NdCuOTe [P4/nmm, No. 129]; r2SCAN+SOC; intrinsic conductivity per unit relaxation time (σ/τ) at T = 900 K 0.0013 ×10¹⁸ per Ω m s
Rb2Se2 [P-62m, No. 189]; r2SCAN+SOC (remark: The undoped crystal's own electrons and holes change the coefficient by 10 μV/K or more up to 10¹⁹ per cm³ at 900 K, and the second set's often at heavier doping and lower temperature too. Those values hang on the gap, and on giving electrons and holes the same relaxation time. r2SCAN usually makes a gap too narrow. HSE06 gives these bands a gap of 1.74 eV); intrinsic conductivity per unit relaxation time (σ/τ) at T = 600 K 0.00028 ×10¹⁸ per Ω m s; intrinsic conductivity per unit relaxation time (σ/τ) at T = 900 K 0.021 ×10¹⁸ per Ω m s
CuAuS4 [P2/c, No. 13]; HSE06+SOC; electrical conductivity per relaxation time σ/τ of the undoped material in its most conductive direction at 600 K 0.0091 ×10¹⁸ per Ω m s; electrical conductivity per relaxation time σ/τ of the undoped material in its most conductive direction at 900 K 0.20 ×10¹⁸ per Ω m s; second-largest eigenvalue of the σ/τ tensor at zero doping and 600 K 0.0077 ×10¹⁸ per Ω m s; second-largest eigenvalue of the σ/τ tensor at zero doping and 900 K 0.16 ×10¹⁸ per Ω m s; σ3/τ (undoped, 600 K) 0.0035 ×10¹⁸ per Ω m s; σ3/τ (undoped, 900 K) 0.072 ×10¹⁸ per Ω m s
cubic CdS [F-43m, No. 216]; r2SCAN+SOC; intrinsic conductivity per unit relaxation time (σ/τ) at T = 900 K 0.00057 ×10¹⁸ per Ω m s
Pd3P2Se6S2 [P-3m1, No. 164]; r2SCAN+SOC (remark: The undoped crystal's own electrons and holes change the coefficient by 10 μV/K or more up to 10¹⁸ per cm³ at 900 K, and the second set's often at heavier doping and lower temperature too. Those values hang on the gap, and on giving electrons and holes the same relaxation time. r2SCAN usually makes a gap too narrow. HSE06 gives these bands a gap of 2.07 eV); intrinsic conductivity per unit relaxation time (σ/τ) at T = 900 K 0.0022 ×10¹⁸ per Ω m s
Sr3Ge2N2 [P2_1/m, No. 11]; HSE06+SOC; intrinsic conductivity per unit relaxation time (σ/τ) at room temperature 130 ×10¹⁸ per Ω m s; intrinsic conductivity per unit relaxation time (σ/τ) at T = 600 K 130 ×10¹⁸ per Ω m s; intrinsic conductivity per unit relaxation time (σ/τ) at T = 900 K 120 ×10¹⁸ per Ω m s
Co2PdNb4Se12 [C2/m]; r2SCAN+SOC (remark: The undoped crystal's own electrons and holes change the coefficient by 10 μV/K or more up to 10²⁰ per cm³ at 300 K, up to 10²¹ at 600 K and up to 10²¹ at 900 K, and the second set's often at heavier doping and lower temperature too. Those values, of which some even have their sign reversed, hang on the overlap, and on giving electrons and holes the same relaxation time. r2SCAN can close a real gap); intrinsic conductivity per unit relaxation time (σ/τ) at T = 600 K 21 ×10¹⁸ per Ω m s; intrinsic conductivity per unit relaxation time (σ/τ) at T = 900 K 23 ×10¹⁸ per Ω m s
chalcopyrite CdSnAs2 [I-42d]; HSE06+SOC; undoped conductivity σ along lattice vector a divided by scattering time τ at room temperature 0.0049 ×10¹⁸ per Ω m s; undoped conductivity σ along lattice vector a divided by scattering time τ at 600 K 0.17 ×10¹⁸ per Ω m s; undoped conductivity σ along lattice vector a divided by scattering time τ at 900 K 0.64 ×10¹⁸ per Ω m s; relaxation-time-normalized electrical conductivity of the undoped crystal parallel to the c axis at room temperature 0.0064 ×10¹⁸ per Ω m s; relaxation-time-normalized electrical conductivity of the undoped crystal parallel to the c axis at 600 K 0.20 ×10¹⁸ per Ω m s; relaxation-time-normalized electrical conductivity of the undoped crystal parallel to the c axis at 900 K 0.74 ×10¹⁸ per Ω m s
HfNiSi [Pnma, No. 62]; r2SCAN+SOC (remark: The undoped crystal's own electrons and holes change the coefficient by 10 μV/K or more up to 10²⁰ per cm³ at 300 K, up to 10²¹ at 600 K and up to 10²¹ at 900 K, and the second set's often at heavier doping and lower temperature too. Those values, of which some even have their sign reversed, hang on the overlap, and on giving electrons and holes the same relaxation time. HSE06 gives these bands no gap); relaxation-time-normalized electrical conductivity of the undoped crystal parallel to the c axis at room temperature 22 ×10¹⁸ per Ω m s; relaxation-time-normalized electrical conductivity of the undoped crystal parallel to the c axis at 600 K 28 ×10¹⁸ per Ω m s; relaxation-time-normalized electrical conductivity of the undoped crystal parallel to the c axis at 900 K 38 ×10¹⁸ per Ω m s
TiSnS3 [Pnma, No. 62]; r2SCAN+SOC (remark: The undoped crystal's own electrons and holes change the coefficient by 10 μV/K or more up to 10¹⁹ per cm³ at 600 K and up to 10²⁰ at 900 K, and the second set's often at heavier doping and lower temperature too. Those values hang on the gap, and on giving electrons and holes the same relaxation time. r2SCAN usually makes a gap too narrow. HSE06 gives these bands a gap of 0.82 eV); undoped conductivity σ along lattice vector a divided by scattering time τ at room temperature 0.0023 ×10¹⁸ per Ω m s; undoped conductivity σ along lattice vector a divided by scattering time τ at 600 K 0.21 ×10¹⁸ per Ω m s; undoped conductivity σ along lattice vector a divided by scattering time τ at 900 K 1.0 ×10¹⁸ per Ω m s; undoped conductivity σ along lattice vector b divided by scattering time τ at room temperature 0.0031 ×10¹⁸ per Ω m s; undoped conductivity σ along lattice vector b divided by scattering time τ at 600 K 0.35 ×10¹⁸ per Ω m s; undoped conductivity σ along lattice vector b divided by scattering time τ at 900 K 2.1 ×10¹⁸ per Ω m s
AgTaS3 [Cmcm, No. 63]; HSE06+SOC; intrinsic conductivity per unit relaxation time (σ/τ) at room temperature 0.00042 ×10¹⁸ per Ω m s; intrinsic conductivity per unit relaxation time (σ/τ) at T = 600 K 0.061 ×10¹⁸ per Ω m s; intrinsic conductivity per unit relaxation time (σ/τ) at T = 900 K 0.41 ×10¹⁸ per Ω m s
YPdAs [Pnma, No. 62]; HSE06+SOC; intrinsic conductivity per unit relaxation time (σ/τ) at room temperature 2.5 ×10¹⁸ per Ω m s; intrinsic conductivity per unit relaxation time (σ/τ) at T = 600 K 6.7 ×10¹⁸ per Ω m s; intrinsic conductivity per unit relaxation time (σ/τ) at T = 900 K 11 ×10¹⁸ per Ω m s
KSnSb [P6_3mc, No. 186]; HSE06+SOC; undoped conductivity σ along lattice vector a divided by scattering time τ at room temperature 7.7e-06 ×10¹⁸ per Ω m s; undoped conductivity σ along lattice vector a divided by scattering time τ at 600 K 0.011 ×10¹⁸ per Ω m s; undoped conductivity σ along lattice vector a divided by scattering time τ at 900 K 0.17 ×10¹⁸ per Ω m s; relaxation-time-normalized electrical conductivity of the undoped crystal parallel to the c axis at room temperature 1.3e-05 ×10¹⁸ per Ω m s; relaxation-time-normalized electrical conductivity of the undoped crystal parallel to the c axis at 600 K 0.018 ×10¹⁸ per Ω m s; relaxation-time-normalized electrical conductivity of the undoped crystal parallel to the c axis at 900 K 0.24 ×10¹⁸ per Ω m s
Li4SrP2 [R-3m, No. 166]; HSE06+SOC; intrinsic conductivity per unit relaxation time (σ/τ) at T = 900 K 0.00046 ×10¹⁸ per Ω m s
Sr4BiNTe [I4mm, No. 107]; HSE06+SOC; intrinsic conductivity per unit relaxation time (σ/τ) at T = 600 K 0.00031 ×10¹⁸ per Ω m s; intrinsic conductivity per unit relaxation time (σ/τ) at T = 900 K 0.012 ×10¹⁸ per Ω m s
BaAu2GeSeS3 [P1, No. 1]; HSE06+SOC; electrical conductivity per relaxation time σ/τ of the undoped material in its most conductive direction at 900 K 0.00066 ×10¹⁸ per Ω m s; second-largest eigenvalue of the σ/τ tensor at zero doping and 900 K 0.00053 ×10¹⁸ per Ω m s; σ3/τ (undoped, 900 K) 0.00047 ×10¹⁸ per Ω m s
NaNbS2 [P6_3/mmc, No. 194]; r2SCAN+SOC (remark: The undoped crystal's own electrons and holes change the coefficient by 10 μV/K or more up to 10¹⁹ per cm³ at 900 K, and the second set's often at heavier doping and lower temperature too. Those values hang on the gap, and on giving electrons and holes the same relaxation time. r2SCAN usually makes a gap too narrow. HSE06 gives these bands a gap of 1.12 eV); intrinsic conductivity per unit relaxation time (σ/τ) at T = 600 K 0.0037 ×10¹⁸ per Ω m s; intrinsic conductivity per unit relaxation time (σ/τ) at T = 900 K 0.085 ×10¹⁸ per Ω m s
tetragonal HfH2; r2SCAN+SOC (remark: The undoped crystal's own electrons and holes change the coefficient by 10 μV/K or more up to 10²¹ per cm³ at 300 K, up to 10²¹ at 600 K and up to 10²¹ at 900 K, and the second set's often at heavier doping and lower temperature too. Those values, of which some even have their sign reversed, hang on the overlap, and on giving electrons and holes the same relaxation time. r2SCAN can close a real gap. HSE06 gives these bands no gap); intrinsic conductivity per unit relaxation time (σ/τ) at room temperature 250 ×10¹⁸ per Ω m s; intrinsic conductivity per unit relaxation time (σ/τ) at T = 600 K 260 ×10¹⁸ per Ω m s; intrinsic conductivity per unit relaxation time (σ/τ) at T = 900 K 260 ×10¹⁸ per Ω m s
LaBiS3 [P2_1/m, No. 11]; r2SCAN+SOC (remark: The undoped crystal's own electrons and holes change the coefficient by 10 μV/K or more up to 10¹⁸ per cm³ at 900 K, and the second set's often at heavier doping and lower temperature too. Those values hang on the gap, and on giving electrons and holes the same relaxation time. r2SCAN usually makes a gap too narrow. HSE06 gives these bands a gap of 1.32 eV); electrical conductivity per relaxation time σ/τ of the undoped material in its most conductive direction at 600 K 0.00075 ×10¹⁸ per Ω m s; electrical conductivity per relaxation time σ/τ of the undoped material in its most conductive direction at 900 K 0.032 ×10¹⁸ per Ω m s; second-largest eigenvalue of the σ/τ tensor at zero doping and 600 K 0.00030 ×10¹⁸ per Ω m s; second-largest eigenvalue of the σ/τ tensor at zero doping and 900 K 0.013 ×10¹⁸ per Ω m s; σ3/τ (undoped, 600 K) 0.00016 ×10¹⁸ per Ω m s; σ3/τ (undoped, 900 K) 0.0066 ×10¹⁸ per Ω m s
CaGaN [P4/nmm]; HSE06+SOC; intrinsic conductivity per unit relaxation time (σ/τ) at room temperature 410 ×10¹⁸ per Ω m s; intrinsic conductivity per unit relaxation time (σ/τ) at T = 600 K 410 ×10¹⁸ per Ω m s; intrinsic conductivity per unit relaxation time (σ/τ) at T = 900 K 410 ×10¹⁸ per Ω m s
ScNbPt2Sn2 [Pmn2_1, No. 31]; HSE06+SOC; intrinsic conductivity per unit relaxation time (σ/τ) at T = 600 K 0.0014 ×10¹⁸ per Ω m s; intrinsic conductivity per unit relaxation time (σ/τ) at T = 900 K 0.041 ×10¹⁸ per Ω m s
MgHgTe2 [P-4m2, No. 115]; r2SCAN+SOC (remark: The undoped crystal's own electrons and holes change the coefficient by 10 μV/K or more up to 10¹⁸ per cm³ at 900 K, and the second set's often at heavier doping and lower temperature too. Those values hang on the gap, and on giving electrons and holes the same relaxation time. r2SCAN usually makes a gap too narrow. HSE06 gives these bands a gap of 1.13 eV); undoped conductivity σ along lattice vector a divided by scattering time τ at 600 K 0.0013 ×10¹⁸ per Ω m s; undoped conductivity σ along lattice vector a divided by scattering time τ at 900 K 0.034 ×10¹⁸ per Ω m s; relaxation-time-normalized electrical conductivity of the undoped crystal parallel to the c axis at 600 K 0.0010 ×10¹⁸ per Ω m s; relaxation-time-normalized electrical conductivity of the undoped crystal parallel to the c axis at 900 K 0.027 ×10¹⁸ per Ω m s
Ca2Ag3AsO6 [C2/m, No. 12]; r2SCAN+SOC; electrical conductivity per relaxation time σ/τ of the undoped material in its most conductive direction at 900 K 0.0028 ×10¹⁸ per Ω m s; second-largest eigenvalue of the σ/τ tensor at zero doping and 900 K 0.0013 ×10¹⁸ per Ω m s; σ3/τ (undoped, 900 K) 0.0011 ×10¹⁸ per Ω m s
ZnP [Pbca]; HSE06+SOC; undoped conductivity σ along lattice vector a divided by scattering time τ at 900 K 0.0021 ×10¹⁸ per Ω m s; undoped conductivity σ along lattice vector b divided by scattering time τ at 900 K 0.0021 ×10¹⁸ per Ω m s; relaxation-time-normalized electrical conductivity of the undoped crystal parallel to the c axis at 900 K 0.0023 ×10¹⁸ per Ω m s
AgSbO3 [Fd-3m, No. 227]; r2SCAN+SOC (remark: The undoped crystal's own electrons and holes change the coefficient by 10 μV/K or more up to 10¹⁸ per cm³ at 600 K and up to 10¹⁹ at 900 K, and the second set's often at heavier doping and lower temperature too. Those values, of which some even have their sign reversed, hang on the gap, and on giving electrons and holes the same relaxation time. r2SCAN usually makes a gap too narrow. HSE06 gives these bands a gap of 2.00 eV; The holes are so heavy that they may hop rather than move in bands, which the calculation assumes); intrinsic conductivity per unit relaxation time (σ/τ) at T = 600 K 0.0046 ×10¹⁸ per Ω m s; intrinsic conductivity per unit relaxation time (σ/τ) at T = 900 K 0.13 ×10¹⁸ per Ω m s
Ca2ZnAsN [P2_1/m, No. 11]; r2SCAN+SOC (remark: The undoped crystal's own electrons and holes change the coefficient by 10 μV/K or more up to 10¹⁸ per cm³ at 900 K, and the second set's often at heavier doping and lower temperature too. Those values hang on the gap, and on giving electrons and holes the same relaxation time. r2SCAN usually makes a gap too narrow. HSE06 gives these bands a gap of 1.45 eV); electrical conductivity per relaxation time σ/τ of the undoped material in its most conductive direction at 600 K 0.0015 ×10¹⁸ per Ω m s; electrical conductivity per relaxation time σ/τ of the undoped material in its most conductive direction at 900 K 0.073 ×10¹⁸ per Ω m s; second-largest eigenvalue of the σ/τ tensor at zero doping and 600 K 0.00024 ×10¹⁸ per Ω m s; second-largest eigenvalue of the σ/τ tensor at zero doping and 900 K 0.011 ×10¹⁸ per Ω m s; σ3/τ (undoped, 600 K) 0.00019 ×10¹⁸ per Ω m s; σ3/τ (undoped, 900 K) 0.0082 ×10¹⁸ per Ω m s
Hf2ZrNiPd3As4 [Pm]; HSE06+SOC; electrical conductivity per relaxation time σ/τ of the undoped material in its most conductive direction at room temperature 34 ×10¹⁸ per Ω m s; electrical conductivity per relaxation time σ/τ of the undoped material in its most conductive direction at 600 K 37 ×10¹⁸ per Ω m s; electrical conductivity per relaxation time σ/τ of the undoped material in its most conductive direction at 900 K 40 ×10¹⁸ per Ω m s; second-largest eigenvalue of the σ/τ tensor at zero doping and 300 K 27 ×10¹⁸ per Ω m s; second-largest eigenvalue of the σ/τ tensor at zero doping and 600 K 28 ×10¹⁸ per Ω m s; second-largest eigenvalue of the σ/τ tensor at zero doping and 900 K 29 ×10¹⁸ per Ω m s
Cs2PdSb2 [Cmcm, No. 63]; r2SCAN+SOC (remark: The undoped crystal's own electrons and holes change the coefficient by 10 μV/K or more up to 10¹⁹ per cm³ at 900 K, and the second set's often at heavier doping and lower temperature too. Those values, of which some even have their sign reversed, hang on the gap, and on giving electrons and holes the same relaxation time. HSE06 gives these bands a gap of 1.23 eV); intrinsic conductivity per unit relaxation time (σ/τ) at T = 600 K 0.0017 ×10¹⁸ per Ω m s; intrinsic conductivity per unit relaxation time (σ/τ) at T = 900 K 0.060 ×10¹⁸ per Ω m s
C [R-3m, No. 166]; HSE06+SOC; undoped conductivity σ along lattice vector a divided by scattering time τ at room temperature 26 ×10¹⁸ per Ω m s; undoped conductivity σ along lattice vector a divided by scattering time τ at 600 K 38 ×10¹⁸ per Ω m s; undoped conductivity σ along lattice vector a divided by scattering time τ at 900 K 49 ×10¹⁸ per Ω m s; relaxation-time-normalized electrical conductivity of the undoped crystal parallel to the c axis at room temperature 2.0 ×10¹⁸ per Ω m s; relaxation-time-normalized electrical conductivity of the undoped crystal parallel to the c axis at 600 K 2.4 ×10¹⁸ per Ω m s; relaxation-time-normalized electrical conductivity of the undoped crystal parallel to the c axis at 900 K 3.0 ×10¹⁸ per Ω m s
Zn2TeS [P-4m2, No. 115]; r2SCAN+SOC; intrinsic conductivity per unit relaxation time (σ/τ) at T = 600 K 1.9e-05 ×10¹⁸ per Ω m s; intrinsic conductivity per unit relaxation time (σ/τ) at T = 900 K 0.0019 ×10¹⁸ per Ω m s
Ca3Rh(CN)3 [P63/m]; r2SCAN+SOC (remark: The undoped crystal's own electrons and holes change the coefficient by 10 μV/K or more up to 10¹⁸ per cm³ at 600 K and up to 10¹⁹ at 900 K, and the second set's often at heavier doping and lower temperature too. Those values, of which some even have their sign reversed, hang on the gap, and on giving electrons and holes the same relaxation time. r2SCAN usually makes a gap too narrow. HSE06 gives these bands a gap of 1.29 eV); undoped conductivity σ along lattice vector a divided by scattering time τ at 600 K 0.0055 ×10¹⁸ per Ω m s; undoped conductivity σ along lattice vector a divided by scattering time τ at 900 K 0.13 ×10¹⁸ per Ω m s; relaxation-time-normalized electrical conductivity of the undoped crystal parallel to the c axis at 600 K 0.0024 ×10¹⁸ per Ω m s; relaxation-time-normalized electrical conductivity of the undoped crystal parallel to the c axis at 900 K 0.054 ×10¹⁸ per Ω m s
Sr3SnTe4 [P4/mmm, No. 123]; HSE06+SOC; intrinsic conductivity per unit relaxation time (σ/τ) at T = 600 K 0.00034 ×10¹⁸ per Ω m s; intrinsic conductivity per unit relaxation time (σ/τ) at T = 900 K 0.017 ×10¹⁸ per Ω m s